When CoAsTe (space group Pmn21) is calculated with r²SCAN+rVV10, the total magnetic moment is 0.00 μB/formula unit.

We ran PW91 on FeTiO3 (space group Cmcm) (remark: other calculations of this phase find no net moment) and found that its net magnetic moment is 4.0 μB/formula unit.

When Fe12LaB6 (space group R-3m) is calculated with DFT (r2SCAN), the total spin moment is 25.76 μB per formula unit.

We ran DFT (r2SCAN) on Ir2NaSi2 (space group P4/nmm) and found that its total spin moment is 0.00 μB/formula unit.

We ran HSE06+D3 on K3P (space group P63/mmc) and found that its magnetic moment is 0.00 μB per formula unit.

We ran r²SCAN+U on CuAg3F8 (space group C222) and found that its total magnetic moment per formula unit is 2.00 μB.

We ran DFT (r2SCAN) on CuNO3 (space group R-3c) and found that its total spin moment is 0.00 μB per formula unit.

When Re3TaSe6Te2 (space group P-6m2) is calculated with rev-vdW-DF2, the total spin moment is 0.17 μB per formula unit.

We ran DFT-LDA on Cu2Sn3CdO6 (space group P4mm) and found that its net magnetic moment is 0.00 μB per formula unit.

We ran r²SCAN+rVV10 on mixed-valence perovskite AuCsCl3 and found that its magnetic moment per formula unit is 0.00 μB.

We ran PBE+D3(BJ) on VBiSe4 (space group P-6m2) (remark: another spin order may be lower) and found that its net magnetic moment is 0.98 μB per formula unit.

We ran DFT (r2SCAN) on Ba2RhO4 (space group I4/mmm) (remark: the magnetic order is undecided) and found that its total magnetic moment per formula unit is 1.13 μB.

We ran hybrid DFT (HSE06) on wolframite-type MgMoO4 (space group P2/c) and found that its total magnetic moment is 0.00 μB/formula unit.

When Ni2CrS4 (space group Cm) is calculated with DFT (r2SCAN), the magnetic moment per formula unit is 2.08 μB.

When AuEu (space group Cmcm) is calculated with optPBE-vdW, the magnetic moment is 7.14 μB/formula unit.

We ran DFT (r2SCAN) on β-manganese pyrovanadate (space group C2/m) and found that its magnetic moment per formula unit is 0.00 μB.